At the r2SCAN+U level, Cu2 Mn3 O8 (C2/m, no. 12) shows a vibrational free energy (50 K) of 75 meV/atom, a vibrational free energy (100 K) of 74 meV/atom, a vibrational free energy (200 K) of 68 meV/atom, a vibrational free energy (298 K) of 55 meV/atom, a vibrational free energy (600 K) of -18 meV/atom and a vibrational free energy (1000 K) of -169 meV/atom.
According to PET-OMAD-S (machine-learned potential), Hf4PtPd (P4/mmm) (+1.2% uniaxial strain along [001]) has a lowest optical phonon at the zone centre (negative if imaginary) of 62.02 cm⁻¹.
At the r²SCAN level, T′-La2CuO4 (I4/mmm) shows a net magnetic moment of 0.00 μB per atom.
According to r2SCAN + SOC, CaCo2GeN (Cmcm) has an orbital moments (spins along c, Co) of 0.053 μB and an orbital moments (spins along a, Co) of 0.046 μB.
According to r²SCAN, Mg4 Ni1 Sn1 (Immm, no. 71) has a states at the Fermi level of 0.24 per eV per atom.
According to r2SCAN+rVV10, K5US5 (C2/m) has a largest spin moment within a sphere of 1.22 μB.
According to r2SCAN+rVV10, amorphous Si61Ca39 oxynitride with 45% N (remark: a learned potential made the glass) has a density of 2.894 g/cm³, a Young's modulus of 113.703 GPa, a mean coordination of the cations of 4.799, a mean bond length of 2.064 Å and a formation energy of -2.299 eV/atom.
According to r2SCAN+rVV10, Cs2 Se2 Te1 Ti1 (Cmcm, no. 63) has a theoretical band gap of 1.14 eV.
At the r²SCAN level, Cs1 Fe1 H6 In1 (P312, no. 149) shows a field gradient Vzz (In) of 25.7 ×10²¹ V/m², a field gradient's asymmetry (In) of 0.00, a quadrupole coupling size (In) of 480 MHz, a highest NQR line (In) of 79.9 MHz, a field gradient Vzz (H) of 1.04 ×10²¹ V/m² and a field gradient's asymmetry (H) of 0.38.
According to r2SCAN+rVV10, Pu1 Rb3 Te6 Y2 (C2/m, no. 12) has a field gradient Vzz (Y) of 0.37 ×10²¹ V/m² and a field gradient's asymmetry (Y) of 0.17.
According to HSE06 + SOC, p-type transport in germanium diarsenide (GeAs₂) (Pbam, no. 55) has a Seebeck coefficient at 300 K (doping 1e+18 per cm³) of 514 μV/K, a Seebeck coefficient at 300 K (doping 1e+19 per cm³) of 322 μV/K, a Seebeck coefficient at 300 K (doping 1e+20 per cm³) of 159 μV/K and a Seebeck coefficient at 300 K (doping 1e+21 per cm³) of 26 μV/K.
According to r²SCAN, rubidium hexafluoroarsenate (RbAsF₆) (R3̄, no. 148) has a field gradient Vzz (Rb) of 1.18 ×10²¹ V/m², a field gradient's asymmetry (Rb) of 0.00, a quadrupole coupling size (Rb) of 3.80 MHz, a highest NQR line (Rb) of 1.90 MHz, a field gradient Vzz (As) of -0.37 ×10²¹ V/m² and a field gradient's asymmetry (As) of 0.00.
At the HSE06 + SOC level, the junction between In₀.₅₆₂₅Al₀.₄₃₇₅P and In₀.₅₆₂₅Al₀.₄₃₇₅As₀.₃₁₂₅P₀.₆₈₇₅, strained to In₀.₅₆₂₅Al₀.₄₃₇₅P (001) shows an electron barrier from the first layer into the second of 0.0925 eV, a hole barrier from the first layer into the second of -0.223 eV, a theoretical first layer's gap of 2.19 eV and a theoretical second layer's gap of 2.05 eV.
According to r2SCAN+D3(BJ), zirconium triselenide (ZrSe₃) (P2₁/m, no. 11) (under biaxial strain of +3% in the (001) plane) has a lowest optical phonon at the zone centre (negative if imaginary) of 49.97 cm⁻¹.
According to r2SCAN+rVV10, rock-salt MgO(100)/tetragonal LaOBr(001) has a work of separation of 0.288 J/m², a shortest distance across of 3.06 Å and an interface dipole of 0.208 eV.
According to r2SCAN+rVV10, Se5 Si2 Sr2 (P2₁/c, no. 14) has an elastic constant (C44) of 24.8 GPa, an elastic constant (C55) of 30.0 GPa, an elastic constant (C66) of 17.8 GPa, an elastic constant (C15) of 3.4 GPa, an elastic constant (C25) of 0.1 GPa and an elastic constant (C35) of 6.5 GPa.